DFT results

Formula; Space group; Case; Method; Remark; Result
Ge₈Se₇S; P1̄; holes in the valence band; HSE06 with spin–orbit coupling; -; "max. power factor/τ (T = 300 K) 9.1 ×10¹⁰ W/(m K² s); max. power factor/τ (T = 600 K) 22 ×10¹⁰ W/(m K² s); max. power factor/τ (T = 900 K) 35 ×10¹⁰ W/(m K² s)"
CsRbMn₂Cl₆; P6₃/mmc; -; r2SCAN+U+rVV10; -; "E_above_hull 0.0 meV per atom; mass density 3.36 g/cc"
ThAl₄C₄; I4/m; electrons in the conduction band; HSE06 with spin–orbit coupling; -; "S (300 K, doping 1e+18 cm⁻³) -522 μV/K; S (300 K, doping 1e+19 cm⁻³) -328 μV/K; S (300 K, doping 1e+20 cm⁻³) -148 μV/K; S (300 K, doping 1e+21 cm⁻³) -25 μV/K"
BaZnOS; Cmcm; electrons in the conduction band; r2SCAN with spin–orbit coupling; -; "S (900 K, doping 1e+18 cm⁻³) -561 μV/K; S (900 K, doping 1e+19 cm⁻³) -364 μV/K; S (900 K, doping 1e+20 cm⁻³) -183 μV/K"
TiSn₂O₄; P4₂/mbc; -; Boltzmann equation in r2SCAN; -; "wave-like tunneling fraction of the lattice thermal conductivity at room temperature from the Boltzmann transport equation with r2SCAN 16.90 %; max/min LTC anisotropy at room temperature (DFT-r2SCAN + BTE) 2.68; worst-direction phonon thermal conductivity k_ph at room temperature (Boltzmann transport, r2SCAN) 2.14 W/m-K; average phonon linewidth-to-frequency ratio at room temperature from the Boltzmann transport equation with r2SCAN 5.66 %; directionally averaged lattice contribution to the thermal conductivity at room temperature (DFT, r2SCAN) 3.34 W/m-K"
FeRh₄Ge₂(101̄1) surface; R3̄m; outermost layer Rh, subsurface Ge, Rh and Fe; DFT-r2SCAN; -; "Rh magnetic moment (topmost sites, within atomic spheres) 0.55 μ_B; Fe magnetic moment (topmost sites, within atomic spheres) 3.33 μ_B"
AgAlTeSe; I212121; -; r2SCAN+rVV10 and r2SCAN; -; "centre of the most intense infrared absorption band 336 1/cm; absolute infrared intensity of the most intense band 298 km/mol; total infrared intensity 958 km/mol; highest infrared-active longitudinal optical mode frequency 368 1/cm"
W₂NiB₂; Immm; holes in the valence band; r2SCAN with spin–orbit coupling; The undoped crystal's own electrons and holes change the coefficient by 10 μV/K or more up to 10²¹ per cm³ at 300 K, up to 10²¹ at 600 K and up to 10²¹ at 900 K, and the second set's often at heavier doping and lower temperature too. Those values hang on the overlap, and on giving electrons and holes the same relaxation time. r2SCAN can close a real gap. HSE06 gives these bands no gap; "max. power factor/τ (T = 300 K) 3.6 ×10¹⁰ W/(m K² s); max. power factor/τ (T = 600 K) 11 ×10¹⁰ W/(m K² s); max. power factor/τ (T = 900 K) 14 ×10¹⁰ W/(m K² s)"
Li₇IrO₆; R3; -; DFT-r2SCAN; -; total magnetic moment per atom 0.00 μB per atom
NaN₃(011̄2)/Ba₂ZnSb₂(011) junction, lattice match 2; -; -; r2SCAN+rVV10; -; "work of separation 0.343 J m⁻²; shortest interatomic distance across the interface 2.82 Å; interface dipole Δ -0.556 eV"
Cu₃POSe₃; Cm; F dopant on a Se site (FSe), 2a site (1.0, 0, 0.36), most favorable growth conditions for the defect; r2SCAN with HSE06 band edges; -; "E_f(q = +1, E_F = E_VBM) 1.21 eV; E_f(q = -1, E_F = E_VBM) 2.01 eV"
MgGe₂O₅; P1̄; -; DFT-r2SCAN; -; "√⟨u_a²⟩ of Mg at 298 K 0.070 Å; rms displacement u_rms of Mg along [010] at T = 298 K 0.069 Å; Mg c-axis RMS displacement at 298 K 0.099 Å; √⟨u_a²⟩ of Ge at 298 K 0.057 Å; rms displacement u_rms of Ge along [010] at T = 298 K 0.056 Å; Ge c-axis RMS displacement at 298 K 0.055 Å"
Zr₁₀GeSb₆; P3̄1m; -; DFT-r2SCAN; -; "average QTAIM charge of Zr 1.14 e; average QTAIM charge of Ge -1.62 e; average QTAIM charge of Sb -1.63 e"
Ba₄IrAg; C2/c; -; DFT-r2SCAN; -; "avg. Bader vol. (Ba) 39.2 Å³; avg. Bader vol. (Ir) 47.1 Å³; avg. Bader vol. (Ag) 53.8 Å³"
AgIn₂AsS₂; I4̄m2; holes in the valence band; HSE06 with spin–orbit coupling; -; "S (900 K, doping 1e+18 cm⁻³) 428 μV/K; S (900 K, doping 1e+19 cm⁻³) 485 μV/K; S (900 K, doping 1e+20 cm⁻³) 296 μV/K; S (900 K, doping 1e+21 cm⁻³) 132 μV/K"
Sr₂LaAgSe₄; P2/m; -; r2SCAN+rVV10 shifted to the HSE06 gap; -; "refractive index (589 nm, 44° from c) 2.57; refractive index for 589 nm light polarised parallel to the b-axis 2.61; refractive index n at 25° from [100] (λ = 589 nm) 2.62"
NaSrSb; P6̄2m; -; r2SCAN+rVV10; -; energy spacing of the two uppermost valence bands 0.09 eV
PtSb(101̄1)/K₂PtS₂(011); -; -; r2SCAN+rVV10 with HSE06 band edges; this method failed a lab check: a barrier's change between two metals on one substrate; "barrier height Φ_Bn 1.35 eV; barrier height Φ_Bp 1.05 eV"
β-Ni₂P₂O₇(010) surface; -; outermost layer Ni, subsurface 2 O, from the bulk band edges; r2SCAN+U; -; surface ionization energy 7.20 eV
Cd₃ZnTe₄; I4̄2m; -; HSE06+D3; -; computed band gap 1.83 eV
Ag₂SbF₈; C2/m; -; DFT-PBEsol; -; average volume per atom 15.5 Å³/atom
PuSeBr; Pmmn; -; r2SCAN+rVV10 shifted to the HSE06 gap; -; "refractive index along the a axis at 589 nm 2.38; refractive index for 589 nm light polarised parallel to the b-axis 2.43; refractive index n_c at 589 nm 2.17"
Ca3CuIrO6; C2/c; (110) surface, ending in O over Ca, from the bulk band edges; DFT-HSE06; -; surface ionization energy 4.48 eV
Ca₂MnIr₄Ge₃; P4̄m2; -; DFT-r2SCAN; -; "size of the Mn NMR quadrupolar coupling C_Q 6.59 MHz; maximum manganese nuclear quadrupole resonance (NQR) frequency 1.98 MHz"